First-principles data

[r2SCAN meta-GGA] a-Si0.8Al0.2O1.63N0.18/4H-SiC interface (remark: a learned potential made the glass): gate insulator density ρ_ins = 2.386 g/cm^3, gate dielectric optical permittivity ε_opt = 2.345
[r2SCAN meta-GGA] Cu3Au2Zn4 [C2/m]: unscreened intraband plasma energy = 8.54 eV, minimum unscreened plasma energy over polarizations = 8.02 eV, −ε_1/ε_2 at 633 nm = 1.8, percentage of solar radiation absorbed by an opaque slab = 19 %, luminous transmittance of a 10 nm thick film = 36 %, energy width ΔE of the hyperbolic window = 0.00 eV
[r2SCAN+rVV10] a-Hf0.65Ta0.25Zr0.1O2.125 (remark: a learned potential made the glass): harmonic specific heat at 500 K = 0.339 J/(g K), harmonic specific heat at 600 K = 0.350 J/(g K)
[r2SCAN meta-GGA] Rh6Zn5Ga [Cmmm]: volume = 13.3 Å³ per atom
[r2SCAN+rVV10] Ge4Sb2Te7 [R-3m] (remark: has imaginary modes; without LO-TO splitting): maximum zone-center phonon frequency (no LO-TO splitting) = 174 cm^-1
[r2SCAN+rVV10] trigonal V2WSe4S2 [P3m1, #156]: absolute local spin moment on V including SOC = 1.00 Bohr magnetons
[r2SCAN meta-GGA] monoclinic Y4GePSe2 [P2/m, #10]: formation energy from the elements = -1.85 eV/atom
[r2SCAN+rVV10] Fm-3m Pd(111) on Fm-3m HfO2(111) (remark: this method failed a lab check: work of separation): ideal work of separation = 1.28 J/m2